Simulation summary

With PBE, we obtain for CsCrP2Te7 [C2] a unit cell volume (Z = 2) of 884.6 Å³. Calculations on β-Cr$_{2}$N [P$\bar{3}$1m] with PBEsol yield a unit cell volume (Z = 3) of 84.51 Å³ and a volume per atom of 9.390 Å³. Calculations on Pb$_{2}$MnSiO$_{6}$ [P2$_{1}$] with r²SCAN+U yield a unit cell volume of 314.8 Å³ and a number of formula units Z of 2. Calculations on CsGaO$_{2}$ [Fd$\bar{3}$m] with HSE06 yield a unit cell volume (Z = 8) of 597.8 Å³ and a volume per atom of 18.68 Å³. Calculations on Ti$_{4}$IrAg [P4/mmm] with r²SCAN+SOC yield a unit cell volume of 97.72 Å³, a number of formula units Z of 1 and a volume per atom of 16.29 Å³. Calculations on TiHf6Zr2 [Amm2] with HSE06 yield a unit cell volume of 394.1 Å³, a number of formula units Z of 2 and a volume per atom of 21.89 Å³. Calculations on CaLaThB$_{3}$N$_{6}$ [P$\bar{1}$] with r²SCAN+rVV10 yield a unit cell volume (Z = 2) of 291.8 Å³ and a volume per atom of 12.16 Å³. With PBEsol, we obtain for ordered InSe$_{0.75}$S$_{0.25}$ [Pm$\bar{3}$m] a unit cell volume (8 atoms) of 191.4 Å³. Calculations on L12 TmIn$_{3}$ with PBE0 yield a unit cell volume (4 atoms) of 96.36 Å³. With r2SCAN, we obtain for CeB$_{6}$ [Pm$\bar{3}$m] a unit cell volume of 70.28 Å³ and a number of atoms in the cell of 7. Calculations on Al$_{5}$InAs$_{2}$P$_{4}$ [P1] with MACE-MPA-0+D3(BJ) (machine-learned potential) yield a unit cell volume (12 atoms) of 261.5 Å³. Calculations on Y$_{4}$BSe$_{2}$S [Cmmm] with r2SCAN yield a unit cell volume of 359.8 Å³, a number of atoms in the cell of 16 and a volume per atom of 22.48 Å³. With LDA, we obtain for Ti$_{6}$Pd$_{16}$Be$_{7}$ [Fm$\bar{3}$m] a unit cell volume of 1503 Å³ and a number of atoms in the cell of 116. Calculations on Sr$_{4}$Te$_{3}$ [R$\bar{3}$m] with vdW-DF3-opt2 yield a unit cell volume (hexagonal axes) of 840.0 Å³ and a number of formula units Z of 3. Calculations on In3Ga2P3Sb2 [F222] with PBEsol (remark: doubtful: it relaxed to a cell whose proportions differ from the given one's by over 8%) yield a unit cell volume (40 atoms) of 1063 Å³ and a volume per atom of 26.59 Å³. Calculations on CaSnO3 [Cmcm] with r2SCAN yield a unit cell volume (20 atoms) of 243.6 Å³.